First-principles data

crystal, space group, case, functional, result
ZnBeTe2 (zinc beryllium telluride), No. 33, -, r²SCAN+rVV10, flatness of the Wulff construction 1.01; surface area fraction of the dominant form on the equilibrium crystal shape 22 %; Wulff-averaged surface energy 0.538 J/m^2; energy of formation of a 5 nm nanocrystal -0.376 eV atom⁻¹
intermetallic Ti2AgZnGa2, No. 187, at 12 GPa, PET-OMAD-S (machine-learned potential), atomic volume 14.1 Å³/atom
Hf4Ti3In2PbB6N2, No. 166, -, r²SCAN, atomic volume 13.4 Å³/atom
intermetallic Y4Rh2Pt, No. 166, -, r²SCAN, electronic DOS at the Fermi energy 0.45 per eV per atom